Within r2SCAN with spin–orbit coupling, BiMnRb in #129 is found to have a MAE per unit volume of 2.64 MJ/m³ and a MCA energy of 1.6 meV per magnetic atom.

Within r2SCAN with spin–orbit coupling, V2MnO6 in #162 is found to have a MAE per unit volume of -0.16 MJ/m³ and a MCA energy of -0.092 meV per magnetic atom.